Calculated properties

We ran MACE-MPA-0 (machine-learned potential) on NbTaCu2Al4 [C2, no. 5] (remark: without LO-TO splitting) and found that its highest zone-center phonon frequency is 363 cm-1.

We ran PET-OMAD-S (machine-learned potential) on Sc3Y2N5 [I4/mmm, no. 139] (remark: without LO-TO splitting) and found that its highest zone-center phonon frequency is 654 cm-1.

We ran PET-OMat-S (machine-learned potential) on HfAuAl [P-6m2, no. 187] (remark: without LO-TO splitting) and found that its highest zone-center phonon frequency is 317 cm-1.

When Ba2STe [P4/mmm, no. 123] is calculated with DFT-PBEsol (remark: without LO-TO splitting), the highest zone-center phonon frequency is 135 cm-1.